First-principles data

Formula	Symmetry	experiment	Theory	Result
Cu3KNa2Te3	#187	-	r²SCAN	electronic dielectric constant 7.20
AcGaO3	#167	-	r²SCAN	electronic dielectric constant 4.49; lowest optical phonon frequency at Γ 29 cm^-1; highest phonon frequency at Γ with the non-analytical term correction 719 cm^-1; mean infrared-active phonon frequency 168 cm^-1
BLiO5U	#1	-	r²SCAN	electronic dielectric constant 3.84
Bi2Se4Sn	#12	-	r²SCAN	electronic dielectric constant 19.40
Ca2MgN2	Cmc21	-	r²SCAN	electronic dielectric constant 5.60; lowest optical phonon frequency at Γ 126 cm^-1; highest phonon frequency at Γ with the non-analytical term correction 609 cm^-1; mean infrared-active phonon frequency 236 cm^-1
Cs2ZrF6	P-3m1	-	r²SCAN	electronic dielectric constant 2.25; lowest optical phonon frequency 57 cm^-1; highest phonon frequency at Γ with the non-analytical term correction 568 cm^-1; highest principal index of refraction 1.51; maximum principal-axis Born charge Z* for Zr 4.57 e
GeLi2O3	#36	-	r²SCAN	electronic dielectric constant 2.86; lowest optical phonon frequency 155 cm^-1; highest phonon frequency at Γ with the non-analytical term correction 903 cm^-1; dielectric factor 1/ε∞ − 1/ε0 in the Fröhlich coupling 0.194
ordered CuPSe0.5S0.5	#9	-	r²SCAN	electronic dielectric constant 12.59; lowest optical phonon frequency at Γ 66 cm^-1; highest phonon frequency at Γ with the non-analytical term correction 471 cm^-1; dielectric factor 1/ε∞ − 1/ε0 in the Fröhlich coupling 0.0071
I2Pb	#227	I2Pb (P-3m1): electronic permittivity 6.1 (in the basal plane, infrared reflectivity)	r²SCAN	electronic dielectric constant 5.38
BaH7NaOs	#20	-	r²SCAN	electronic dielectric constant 3.36; lowest optical phonon frequency at Γ 38 cm^-1; highest phonon frequency at Γ with the non-analytical term correction 2103 cm^-1; mean infrared-active phonon frequency 102 cm^-1
IKO3	#33	-	r²SCAN	electronic dielectric constant 3.25; lowest optical phonon frequency at Γ 34 cm^-1; highest phonon frequency at Γ with the non-analytical term correction 811 cm^-1; mean infrared-active phonon frequency 87 cm^-1
KLiBe2F6	I-42d	-	r²SCAN	electronic dielectric constant 1.80